## BaCd2Zn4 (I4/mmm)
DFT-r2SCAN results
enthalpy of formation: -0.13 eV atom⁻¹

## ScAg2 (I4/mmm)
PBE+D3 results
enthalpy of formation: -0.33 eV atom⁻¹

## Ta3Mo (I4/mmm)
PET-OMAD-S (machine-learned potential) results
enthalpy of formation: -0.07 eV atom⁻¹

## Ti3Ag3Ir2 (R-3m)
r2SCAN-L results
remark: doubtful: it includes the strain energy of another functional's geometry
enthalpy of formation: -0.05 eV atom⁻¹